| Formula | Space group | Case | Theory | Isomer shift (IS) at the Ir site relative to Ir metal [mm/s] |
|---|---|---|---|---|
| magnesium iridium boride MgIr₃B | R3̄m | iridium-193 Mössbauer spectra | r²SCAN | -0.01 |
| Ca2IrCu | Amm2 | 193Ir Mössbauer spectrum | r²SCAN | 1.83 |
| Rb₂IrTe₃O₁₂ | C2/m | iridium-193 Mössbauer spectra | r²SCAN | -1.01 |
| Ba-Ir-Pd-Pt compound Ba₈IrPdPt₂ | Cmmm | iridium-193 Mössbauer spectra | r²SCAN | 3.01 |
| Co-Ir-Ga-Al compound CoIrGaAl | P4mm | iridium-193 Mössbauer spectra | r²SCAN | -0.65 |
| IrPdB | Fdd2 | 193Ir Mössbauer spectrum | r²SCAN | -0.03 |
| Nb-Fe-Ir-Al compound NbFeIrAl | F4̄3m | iridium-193 Mössbauer spectra | r²SCAN | 1.18 |
| Sr₆Ir(CN₂)₂N₃ | P2₁2₁2 | iridium-193 Mössbauer spectra | r²SCAN | 2.02 |